Simulation summary

W4MoO12 (I4/mmm); r2SCAN; volume of the conventional unit cell: 415.8 Å³; number of formula units Z: 2
V2Ti3N5 (Immm); PBEsol; volume of the conventional unit cell: 179.3 Å³; number of formula units Z: 2